[r2SCAN+rVV10] Pd (110) (Fm-3m) deposited on Pd16S7 (110) (I-43m): closest atomic contact across the interface = 2.29 Å
[r2SCAN+rVV10] Ga2S3 (010) (Cc) deposited on MoTe2 (0001) (P6_3/mmc): closest atomic contact across the interface = 2.93 Å
[r2SCAN+rVV10] Co (110) (Fm-3m) deposited on ScNiSb (110) (F-43m): closest atomic contact across the interface = 2.51 Å, dipole potential step across the interface = 0.69 eV
[r2SCAN+rVV10] Pm-3m BaZrO3(110) on I-42d SiO2(100): closest atomic contact across the interface = 1.61 Å
[r2SCAN+rVV10] HfMo2 (111) (Fd-3m) deposited on CaGe2O5 (010) (P-1): closest atomic contact across the interface = 2.04 Å, dipole potential step across the interface = -0.63 eV
[r2SCAN+rVV10] Ti5Si4 (001) (P4_12_12) deposited on CaO (100) (Fm-3m): closest atomic contact across the interface = 1.99 Å, dipole potential step across the interface = 2.10 eV
[r2SCAN+rVV10] CoSn2 (110) (I4/mcm) deposited on K2Pt (111) (Fm-3m): closest atomic contact across the interface = 2.57 Å, dipole potential step across the interface = 2.87 eV
[r2SCAN+rVV10] P-43m Cu3NbS4(110) on R-3c Ba3W2O9(11-23): closest atomic contact across the interface = 1.88 Å
[r2SCAN+rVV10] AlAsO4 (0001) (P3_121) deposited on SiO2 (101) (I-42d): closest atomic contact across the interface = 1.66 Å
[r2SCAN+rVV10] P-3m1 PtSe2(0001) on P63mc AlN(0001)A, fit 2: closest atomic contact across the interface = 2.77 Å
[r2SCAN+rVV10] F-43m ZnTe(110) on Cmc21 Si2N2O(100): closest atomic contact across the interface = 1.83 Å
[r2SCAN+rVV10] MoSi2 (001) (I4/mmm) deposited on SiC (110) (F-43m): closest atomic contact across the interface = 1.87 Å, dipole potential step across the interface = -0.692 eV